Computed values

IrRh3Sr2Sb4 [#115], 193Ir Mössbauer spectrum by r2SCAN -> isomer shift against Ir metal (Ir) -0.85 mm/s
HfIr2Au [P4/mmm], 193Ir Mössbauer spectrum by r2SCAN -> isomer shift against Ir metal (Ir) -0.15 mm/s
IrCoZr4 [#97], 193Ir Mössbauer spectrum by r2SCAN -> isomer shift against Ir metal (Ir) 2.77 mm/s
Ti6Co5Ir [Immm], 193Ir Mössbauer spectrum by r2SCAN -> isomer shift against Ir metal (Ir) 2.32 mm/s
Pd4IrTi5 [#123], 193Ir Mössbauer spectrum by r2SCAN -> isomer shift against Ir metal (Ir) 1.48 mm/s
IrNiTa [#63], 193Ir Mössbauer spectrum by r2SCAN -> isomer shift against Ir metal (Ir) 2.04 mm/s
AuIrBa4Br2 [#10], 193Ir Mössbauer spectrum by r2SCAN+rVV10 -> isomer shift against Ir metal (Ir) 3.02 mm/s
IrTh6Cl15 [#229], 193Ir Mössbauer spectrum by r2SCAN+rVV10 -> isomer shift against Ir metal (Ir) 4.07 mm/s, quadrupole splitting (Ir) 0.00 mm/s